Calculated properties

DFT (r2SCAN) run on SnIn2Ca8 [C2/m, No. 12] finished: elastic constant (C11) = 45.4 GPa, elastic constant (C12) = 14.1 GPa, elastic constant (C13) = 14.3 GPa, elastic constant (C22) = 60.2 GPa, elastic constant (C23) = 19.8 GPa, elastic constant (C33) = 50.8 GPa
r2SCAN+U run on WMnSr2O6 [C2/m, No. 12] finished: elastic constant (C11) = 238 GPa, elastic constant (C12) = 84.0 GPa, elastic constant (C13) = 100 GPa, elastic constant (C22) = 230 GPa, elastic constant (C23) = 93.1 GPa, elastic constant (C33) = 240 GPa
DFT (r2SCAN) run on Ta2InBiO8 [P-1, No. 2] finished: elastic constant (C44) = 54.6 GPa, elastic constant (C55) = 76.8 GPa, elastic constant (C66) = 80.0 GPa, elastic constant (C14) = 20.2 GPa, elastic constant (C15) = 2.5 GPa, elastic constant (C16) = 10.2 GPa
DFT (r2SCAN) run on Mn3Fe3Ga2 [Pmmm] finished: elastic constant (C11) = 152 GPa, elastic constant (C12) = 125 GPa, elastic constant (C13) = 82.8 GPa, elastic constant (C22) = 161 GPa, elastic constant (C23) = 77.5 GPa, elastic constant (C33) = 210 GPa
r2SCAN+U run on CrW3(PO4)6 [P1] finished: elastic constant (C45) = 2.6 GPa, elastic constant (C46) = -3.2 GPa, elastic constant (C56) = -5.7 GPa
DFT (r2SCAN) run on γ-CuBr [F-43m] finished: elastic constant (C11) = 58.1 GPa, elastic constant (C12) = 45.7 GPa, elastic constant (C44) = 16.9 GPa; vs experimental value: C11 = 43.5 GPa, C12 = 34.9 GPa, C44 = 14.7 GPa
r2SCAN+rVV10 run on K2CdSbS4H [P-1, No. 2] finished: elastic constant (C24) = -2.2 GPa, elastic constant (C25) = -0.2 GPa, elastic constant (C26) = -2.2 GPa, elastic constant (C34) = 1.4 GPa, elastic constant (C35) = 2.1 GPa, elastic constant (C36) = 0.0 GPa
DFT (r2SCAN) run on Y2CuSe [Cmcm] finished: elastic constant (C44) = 39.2 GPa, elastic constant (C55) = 64.4 GPa, elastic constant (C66) = 20.7 GPa
r2SCAN+U run on CrNdTeO6 [P-31c, No. 163] finished: elastic constant (C11) = 278 GPa, elastic constant (C12) = 129 GPa, elastic constant (C13) = 103 GPa, elastic constant (C33) = 193 GPa, elastic constant (C44) = 78.6 GPa, elastic constant (C15) = 28.1 GPa
DFT (r2SCAN) run on La3Al4Ge2 [C2/m] finished: elastic constant (C44) = 59.7 GPa, elastic constant (C55) = 46.2 GPa, elastic constant (C66) = 60.9 GPa, elastic constant (C15) = -18.6 GPa, elastic constant (C25) = -2.4 GPa, elastic constant (C35) = -14.4 GPa
r2SCAN+rVV10 run on SnSrSe2 [Pmc2_1, No. 26] finished: elastic constant (C44) = 12.2 GPa, elastic constant (C55) = 26.6 GPa, elastic constant (C66) = 42.8 GPa
DFT (r2SCAN) run on Cu2Pd3Sc2 [C2/m, No. 12] finished: elastic constant (C11) = 204 GPa, elastic constant (C12) = 103 GPa, elastic constant (C13) = 90.9 GPa, elastic constant (C22) = 167 GPa, elastic constant (C23) = 121 GPa, elastic constant (C33) = 177 GPa
r2SCAN+rVV10 run on GdSI [Pmmn, No. 59] finished: elastic constant (C44) = 7.6 GPa, elastic constant (C55) = 12.4 GPa, elastic constant (C66) = 20.1 GPa
r2SCAN+rVV10 run on UBa2K3S6 [C2/m, No. 12] finished: elastic constant (C11) = 70.8 GPa, elastic constant (C12) = 24.9 GPa, elastic constant (C13) = 19.8 GPa, elastic constant (C22) = 68.2 GPa, elastic constant (C23) = 17.2 GPa, elastic constant (C33) = 45.5 GPa
DFT (r2SCAN) run on LaBS3 [Pna21] finished: elastic constant (C11) = 59.2 GPa, elastic constant (C12) = 47.9 GPa, elastic constant (C13) = 45.7 GPa, elastic constant (C22) = 96.4 GPa, elastic constant (C23) = 37.1 GPa, elastic constant (C33) = 93.3 GPa
DFT (r2SCAN) run on Mg3Au3Al2 [P63/mcm] finished: elastic constant (C11) = 149 GPa, elastic constant (C12) = 72.1 GPa, elastic constant (C13) = 59.3 GPa, elastic constant (C33) = 158 GPa, elastic constant (C44) = 39.1 GPa